Computed values

At the DFT-PBEsol level, wurtzite aluminum arsenide in P63mc, #186 shows a unit cell volume (Z = 2) of 91.84 Å³ and a volume per atom of 22.96 Å³.
According to PET-MAD-S 1.6 (machine-learned potential), Mg3Sb2 in P-3m1 has a unit cell volume of 130.5 Å³ and a number of atoms in the cell of 5.
At the WC level, LuSbO4 in P4/nbm shows a unit cell volume (Z = 2) of 144.2 Å³ and a volume per atom of 12.01 Å³.
At the DFT-r2SCAN level, Co3CuSe4 in I-42m, #121 shows a cell volume (Z = 2) of 329.0 Å³ and a volume per atom of 20.56 Å³.
At the DFT-r2SCAN level, GeSi3 in P3m1 shows a cell volume of 82.73 Å³ and a number of formula units Z of 1.
At the DFT-r2SCAN level, F4HgRb2 in P4/mmm, #123 shows a cell volume of 127.6 Å³, a number of formula units Z of 1 and a volume per atom of 18.23 Å³.
According to PET-OMat-S (machine-learned potential), FeReS4 in P2/m, #10 has a volume of the unit cell (Z = 1) of 90.25 Å³.
According to DFT-r2SCAN, ZrCo4B4 in P42/n has a cell volume (18 atoms) of 165.8 Å³.
According to DFT-PBE, F6K2NbV in Fm-3m, #225 has a cell volume of 628.8 Å³ and a number of formula units Z of 4.
According to DFT-r2SCAN, AuCu3-type Pd3Sc has a volume of the conventional unit cell (Z = 1) of 63.09 Å³.
At the DFT-PBE level, GaSn in R-3m, #166 shows a unit cell volume (hexagonal axes, 6 atoms) of 144.8 Å³ and a volume per atom of 24.14 Å³.
According to r2SCAN+rVV10, C7H6FNS in P-1, #2 has a conventional cell volume of 649.6 Å³ and a number of atoms in the cell of 64.